Calculated properties

[DFT-r2SCAN] Hf5Co2 (space group C2/c): total DOS at the Fermi energy calculated with SOC = 0.73 per eV per atom, atomisation energy per atom including spin-orbit effects = 5.79 eV atom⁻¹
[DFT-r2SCAN] CaLa2Sn9 (space group P4/mmm): total DOS at the Fermi energy calculated with SOC = 0.58 per eV per atom
[DFT-r2SCAN] Ta5As4 (space group I4/m): total DOS at the Fermi energy calculated with SOC = 0.29 per eV per atom
[DFT-r2SCAN] Ca3Tl2Pb (space group Cmmm): total DOS at the Fermi energy calculated with SOC = 0.39 per eV per atom
[DFT-r2SCAN] orthorhombic Al9Pt4Sc11 (space group Cmmm, no. 65): total DOS at the Fermi energy calculated with SOC = 0.44 per eV per atom, atomisation energy per atom including spin-orbit effects = 4.87 eV atom⁻¹
[DFT-r2SCAN] YbPb (space group P4/mmm): total DOS at the Fermi energy calculated with SOC = 1.14 per eV per atom
[DFT-r2SCAN] tetragonal AlAu4Mg3 (space group P4/mmm, no. 123): total DOS at the Fermi energy calculated with SOC = 0.26 per eV per atom
[DFT-r2SCAN] orthorhombic Ru2ScTa2 (space group Cmcm, no. 63): total DOS at the Fermi energy calculated with SOC = 0.34 per eV per atom, atomisation energy per atom including spin-orbit effects = 6.73 eV atom⁻¹
[DFT-r2SCAN] monoclinic F8Np2Rb (space group C2/m, no. 12): total DOS at the Fermi energy calculated with SOC = 0.80 per eV per atom
[DFT-r2SCAN] rhombohedral Au4InSc2Y (space group R-3m, no. 166): total DOS at the Fermi energy calculated with SOC = 0.48 per eV per atom
[DFT-r2SCAN] tetragonal Cu5Sn2Ti (space group P4/mmm, no. 123): total DOS at the Fermi energy calculated with SOC = 0.32 per eV per atom
[DFT-r2SCAN] orthorhombic S4Sc6Sn (space group Cmcm, no. 63): total DOS at the Fermi energy calculated with SOC = 0.53 per eV per atom
[DFT-r2SCAN] cubic AlIrO6Sr2 (space group Fm-3m, no. 225): total DOS at the Fermi energy calculated with SOC = 0.31 per eV per atom
[DFT-r2SCAN] cubic Fe2ScTa (space group Fm-3m, no. 225): total DOS at the Fermi energy calculated with SOC = 0.37 per eV per atom, atomisation energy per atom including spin-orbit effects = 5.18 eV atom⁻¹
[DFT-r2SCAN] Ag12Au3Ga (space group P4/mmm): total DOS at the Fermi energy calculated with SOC = 0.27 per eV per atom
[r2SCAN+rVV10] monoclinic BaBi (space group C2/m, no. 12): total DOS at the Fermi energy calculated with SOC = 0.22 per eV per atom
[DFT-r2SCAN] monoclinic Mg3Pd2Sn2 (space group C2/m, no. 12): total DOS at the Fermi energy calculated with SOC = 0.29 per eV per atom
[DFT-r2SCAN] anti-ThCr2Si2-type BiLa2O2: total DOS at the Fermi energy calculated with SOC = 0.18 per eV per atom
[DFT-r2SCAN] tetragonal B2GaIr5Ti2 (space group P4/mbm, no. 127): total DOS at the Fermi energy calculated with SOC = 0.38 per eV per atom
[r2SCAN+rVV10] trigonal LaSb2Zn2 (space group P-3m1, no. 164): total DOS at the Fermi energy calculated with SOC = 0.34 per eV per atom
[DFT-r2SCAN] cubic CaInPt4 (space group F-43m, no. 216): total DOS at the Fermi energy calculated with SOC = 0.39 per eV per atom
[DFT-r2SCAN] HfIr (space group Cmcm): total DOS at the Fermi energy calculated with SOC = 0.32 per eV per atom, atomisation energy per atom including spin-orbit effects = 7.26 eV atom⁻¹
[DFT-r2SCAN] hcp elemental tin (space group P6_3/mmc, no. 194): total DOS at the Fermi energy calculated with SOC = 0.48 per eV per atom
[r2SCAN+rVV10] tetragonal BaBiY (space group I4/mmm, no. 139): total DOS at the Fermi energy calculated with SOC = 0.68 per eV per atom